## CuAu-ordered CuInS2 [P-4m2], -0.8% biaxial strain in the (001) plane
HSE results
strain normal to the (001) plane: 1.124 %